Calculated properties

r²SCAN predicts that the Ag-Zn-In compound Ag₈Zn₂In [C2/m] has an interband ε2 (0.5 eV) of 77, an interband ε2 (0.75 eV) of 48, an interband ε2 (1 eV) of 21, an interband ε2 (1.25 eV) of 9.1, an interband ε2 (1.5 eV) of 5.4 and an interband ε2 (2 eV) of 5.0.
r²SCAN+rVV10 gives La₆As₃Te₂Se [C2/m] an interband ε2 (3 eV) of 5.0 and an interband ε2 (5 eV) of 8.6.
r²SCAN gives the Ba-Cu-In compound BaCuIn₄ [Pmma] an interband ε2 (3 eV) of 12 and an interband ε2 (5 eV) of 3.5.
r²SCAN gives the Sc-Pd-Ga-Sn compound Sc₂Pd₄GaSn [R-3m] an interband ε2 (3 eV) of 10 and an interband ε2 (5 eV) of 12.
r²SCAN gives NbVW14 [Cmmm] an interband ε2 (3 eV) of 20 and an interband ε2 (5 eV) of 22.
r²SCAN gives TiV2Rh [F-43m] an interband ε2 (0.5 eV) of 90, an interband ε2 (0.75 eV) of 54, an interband ε2 (1 eV) of 46, an interband ε2 (1.25 eV) of 39, an interband ε2 (1.5 eV) of 39 and an interband ε2 (2 eV) of 32.
r²SCAN+rVV10 gives the Ca-Sn-Bi compound Ca₂Sn₃Bi₃ [P-62m] an interband ε2 (3 eV) of 23 and an interband ε2 (5 eV) of 4.2.
r²SCAN predicts that NiPt [I41/amd] has an interband ε2 (0.5 eV) of 141, an interband ε2 (0.75 eV) of 60, an interband ε2 (1 eV) of 43, an interband ε2 (1.25 eV) of 40, an interband ε2 (1.5 eV) of 40 and an interband ε2 (2 eV) of 24.
r²SCAN predicts that the Zr-Ni-Cu-In compound Zr₂Ni₃CuIn₂ [P3m1] has an interband ε2 (3 eV) of 18 and an interband ε2 (5 eV) of 8.7.
r²SCAN gives Ba3MgAg2 [P4/mmm] an interband ε2 (3 eV) of 7.4 and an interband ε2 (5 eV) of 3.5.
r²SCAN gives the La-Ga-Al compound La₅Ga₄Al [P4/mmm] an interband ε2 (3 eV) of 11 and an interband ε2 (5 eV) of 6.4.
r²SCAN predicts that Zr5In3 [Cmmm] has an interband ε2 (3 eV) of 14 and an interband ε2 (5 eV) of 8.3.